Simulation summary

Q: What does r2SCAN give for HfCrSn$_2$ [No. 71]?
A: The net magnetization is 0.00 μ_B/atom.